ScSn (space group Cmcm) / r2SCAN / principal EFG component Vzz at the Sc site: -0.19 ×10²¹ V/m² / Sc quadrupolar asymmetry parameter ηQ: 0.18 / size of the Sc NMR quadrupolar coupling CQ: 0.998 MHz / highest Sc NQR frequency: 0.213 MHz / principal EFG component Vzz at the Sn site: -11.9 ×10²¹ V/m² / Sn quadrupolar asymmetry parameter ηQ: 0.57
Zn2Ca3Sb4 (space group #12) / r2SCAN+rVV10 / principal EFG component Vzz at the Zn site: 2.01 ×10²¹ V/m² / Zn quadrupolar asymmetry parameter ηQ: 0.10 / size of the Zn NMR quadrupolar coupling CQ: 5.93 MHz / highest Zn NQR frequency: 1.78 MHz
Sn4PdRh (space group #123) / r2SCAN / principal EFG component Vzz at the Rh site: 0.61 ×10²¹ V/m² / Rh quadrupolar asymmetry parameter ηQ: 0.00 / principal EFG component Vzz at the Pd site: -0.13 ×10²¹ V/m² / Pd quadrupolar asymmetry parameter ηQ: 0.00 / size of the Pd NMR quadrupolar coupling CQ: 2.12 MHz / highest Pd NQR frequency: 0.637 MHz
CrMoB (space group #62) / r2SCAN / principal EFG component Vzz at the Mo site: 2.67 ×10²¹ V/m² / Mo quadrupolar asymmetry parameter ηQ: 0.46 / size of the Mo NMR quadrupolar coupling CQ: 1.42 MHz / highest Mo NQR frequency: 0.411 MHz / principal EFG component Vzz at the Cr site: 2.07 ×10²¹ V/m² / Cr quadrupolar asymmetry parameter ηQ: 0.30